At the DFT-PBE level, Au3Mn in Cmmm (remark: not the ground state) shows a net moment of 4.25 μB/formula unit.
According to r2SCAN+rVV10, Ag2Te3 in Fdd2 has a net moment of 0.00 μB/formula unit.
According to PBE+U, Gd2Si2O7 (gadolinium disilicate) in C2/m (remark: other calculations of this phase find no net moment) has a net magnetic moment of 14.00 μB per formula unit.
At the optB86b-vdW level, BiAgSCl2 in Cmcm shows a magnetic moment per formula unit of 0.00 μB.